First-principles data

According to HSE06 hybrid DFT, LuRu3O9 (space group P21/m) has a calculated smallest direct gap of 1.47 eV.

According to r2SCAN meta-GGA, La2Rh4SnSb3 (space group P-4m2) has an average volume per atom of 21.7 Å³ per atom.

In experiments on Tl4SnS4 (P21/c), the band gap is 1.31 eV. At the r2SCAN+rVV10 level, Tl4SnS4 (space group P21/c) shows a calculated smallest direct gap of 1.88 eV and a calculated SOC-corrected band gap of 1.66 eV.

According to r2SCAN meta-GGA, CuCd2(AsO4)2 (space group P-1) has a magnetization M of 0.00 μ_B/atom.

At the r2SCAN+U level, GaNbVO6 (space group P42nm) shows a DOS effective mass md* of the conduction band of 6.2 m_0, a Nc at room temperature of 3.9e+20 per cm³, a splitting between the lowest CB and the next like-spin CB of 0.00 eV, a hole effective mass of 15 m_0, a hole density-of-states effective mass of 19 m_0 and a VB effective density of states at room temperature of 2.1e+21 per cm³.

According to r2SCAN meta-GGA, SrZrGe2O7 (space group C2) (at 300 K) has a lattice thermal conductivity along the a axis of 2.7 W m-1 K-1, a lattice contribution to the b-axis thermal conductivity of 2.0 W m-1 K-1 and a lattice thermal conductivity along the c axis of 3.1 W m-1 K-1.

According to r2SCAN meta-GGA, La3RuPt (space group Pnma) has a number of 5d electrons per platinum atom in filled states of 8.9 and a Pt 5d-band center vs. EF (occupied states) of -3.37 eV.

According to r2SCAN+rVV10, amorphous In39Sn39Zn22 oxide (remark: a learned potential made the glass) has a minimum thermal conductivity κ_min at room temperature from the Cahill model of 0.94 W m-1 K-1, a high-temperature amorphous limit of thermal conductivity (Cahill–Pohl) of 1.1 W m-1 K-1, a longitudinal elastic wave speed of 5.18 km/s and a shear wave speed of 2.60 km/s.

At the DFT (PBEsol) level, Ag4CdHgSn2S4Se4 (space group P1) (at 3 GPa) shows a hole effective mass (harmonic mean over directions) of 0.260 m_0.

According to r2SCAN+rVV10 with HSE06 band edges, substitutional Ti on the vanadium site (Ti_{V}) in beta-vanadium pentoxide (2e (0.2, 0.25, 0.4), μi from equilibrium with the host's decomposition phases) has a formation energy ΔEf with the Fermi level at the center of the bandgap of 1.41 eV.

At the r2SCAN+rVV10 level, KNa2RuCl6 (space group R3) shows a distance between the nearest ruthenium and chlorine atoms of 2.37 angstrom, a distance between the nearest sodium and chlorine atoms of 2.70 angstrom and a distance between the nearest potassium and chlorine atoms of 2.96 angstrom.

According to r2SCAN+rVV10, AgCdInS3 (space group Cm) has a lowest antisite pair formation energy of 0.18 eV.

At the r2SCAN meta-GGA level, Y3AgIn (space group Cmcm) shows a ⟨q_Bader⟩(Y) of 1.23 e, a ⟨q_Bader⟩(Ag) of -1.53 e and a ⟨q_Bader⟩(In) of -1.90 e.

According to HSE06 hybrid DFT, an interstitial H atom (H_{i}) in zirconium tungsten phosphate (Zr2WO4(PO4)2) (space group Pbcn) has an E(+/−) - E_VBM of 4.18 eV and an E_CBM - E(+/−) of 1.09 eV.

According to r2SCAN with HSE06 band edges, Nb3Rh on O-terminated diamond(111) (remark: this method failed its lab check) has an electron barrier height of 3.48 eV and a hole barrier height of 1.81 eV.

At the r2SCAN shifted to the HSE06 gap with spin–orbit coupling level, Li2PbMgCl6 (space group R3) shows a zero-frequency electronic refractive index of 1.86, an electronic contribution to the dielectric constant of 3.47, a refractive index n (λ = 589 nm) of 1.91, a long-wavelength birefringence of 0.021, a birefringence at a wavelength of 589 nm of 0.023 and an Abbe number (νd) of 24.